First-principles data

Ti4NbRu3 (Pmmm, no. 47) by r²SCAN -> unscreened Drude ħω_p 5.19 eV, lowest principal unscreened plasma frequency 4.19 eV, lowest-energy plasmon 11.04 eV, solar energy absorption of an opaque layer 39 %, luminous transmittance T_lum for a 10 nm thin film 13 %, spectral extent of optical hyperbolicity 0.00 eV
Sc4CCl6 (Pbam, no. 55) by r²SCAN -> unscreened Drude ħω_p 1.88 eV, lowest principal unscreened plasma frequency 0.77 eV, lowest-energy plasmon 1.40 eV, width Δ(ħω) of the transparency band above the plasmon 0.58 eV, solar energy absorption of an opaque layer 76 %, luminous transmittance T_lum for a 10 nm thin film 61 %
Ni3Al5 (C2/c) by r²SCAN -> unscreened Drude ħω_p 4.51 eV, lowest principal unscreened plasma frequency 4.00 eV, lowest-energy plasmon 17.98 eV, plasmonic quality factor −ε1/ε2 at 633 nm 0.11, solar energy absorption of an opaque layer 39 %, luminous transmittance T_lum for a 10 nm thin film 18 %
Sc4Ni2RuGa (R-3m, no. 166) by r²SCAN -> unscreened Drude ħω_p 3.97 eV, lowest principal unscreened plasma frequency 3.88 eV, lowest-energy plasmon 13.59 eV, solar energy absorption of an opaque layer 44 %, luminous transmittance T_lum for a 10 nm thin film 34 %, spectral extent of optical hyperbolicity 0.00 eV